compound & theory & magnetic moment at the manganese sites with 4f moments omitted [μB] \\
\hline
orthorhombic TmMnO$_{3}$ & r²SCAN+U & 3.34 \\